Computed values

crystal	symmetry	method	result
tetragonal Na2ZnSiSe4	I-4	r2SCAN+rVV10	volume of the conventional unit cell (16 atoms) 399.7 Å³; volume per atom 24.98 Å³
orthorhombic TaAl	Cmcm	MS0	volume of the conventional unit cell (Z = 4) 131.1 Å³
cubic nickel monoaluminide (NiAl)	P213	MS2	unit cell volume (8 atoms) 95.26 Å³
hexagonal Ti4VGe3	P6322	r2SCAN	unit cell volume 248.3 Å³; number of formula units Z 2
hexagonal HfZr4N5	P63/mmc	r2SCAN	cell volume (20 atoms) 239.2 Å³; volume per atom 11.96 Å³
marcasite-type osmium diantimonide	-	r2SCAN	cell volume V (Z = 2) 130.3 Å³
BaY2ZnO5	Pnma	r2SCAN	cell volume 497.9 Å³; number of formula units Z 4
monoclinic Ga4Al2P5N	C2	r2SCAN	volume of the conventional unit cell (24 atoms) 441.7 Å³
monoclinic Ca2RuIn	C2/m	r2SCAN	volume of the unit cell (Z = 24) 2510 Å³
Ir4Mn	C2/m	PBEsol	volume of the unit cell (Z = 2) 136.1 Å³; volume per atom 13.61 Å³
monoclinic Fe2Ni3Pd4	C2/m	r2SCAN	unit-cell volume (Z = 2) 234.1 Å³; volume per atom 13.00 Å³
B1 scandium mononitride	-	LDA	volume of the unit cell (8 atoms) 86.82 Å³